DFT results

Crystal, Symmetry, Theory, Result
Ca4GdO(BO3)3, Cm, vdW-DF-cx, site-resolved spin magnetic moment of Gd 6.78 μ_B
Y₂ScCu, P4mm, r2SCAN meta-GGA, electron population outside the atomic regions per formula unit 0.06